Simulation summary

Compound, Symmetry, Functional, Result
laitakarite (Bi4Se3), -, SCAN+rVV10, unit cell volume (hexagonal axes) 633.2 Å³; number of atoms in the cell 21
orthorhombic PtLa4Se3, Cmmm, PET-OMAD-S (machine-learned potential), volume of the unit cell 438.9 Å³; number of formula units Z 2
monoclinic Ge3Si2C7, Cm, PET-MAD-S 1.6 (machine-learned potential), unit-cell volume (Z = 2) 261.9 Å³; volume per atom 10.91 Å³
tetragonal AlGa4Rh, I4/mcm, HSE06, cell volume V (24 atoms) 397.0 Å³
tetragonal ThK3F7, P4/mbm, r2SCAN, unit cell volume 409.0 Å³; number of formula units Z 2
cubic InSrO3, Pm-3m, r2SCAN, unit cell volume 71.11 Å³; number of formula units Z 1; volume per atom 14.22 Å³
monoclinic ScLuCF2, C2/m, HSE06+D3(BJ), cell volume 271.2 Å³; number of atoms in the cell 20
trigonal LuYO3, P3m1, r2SCAN, unit cell volume (Z = 1) 65.48 Å³; volume per atom 13.10 Å³